Simulation summary

According to HSE06 with spin–orbit coupling, In2AgAsSe2 [I-4m2] has a hole effective mass along the heaviest direction of 0.82 m_0, a m_dh* of 0.44 m_0 and an effective DOS N_v (T = 300 K) of 7.4e+18 per cm³.

According to DFT (r2SCAN), In2CdSiO6 [R-3] has an elastic-constant Debye temperature T_D of 497.6 K.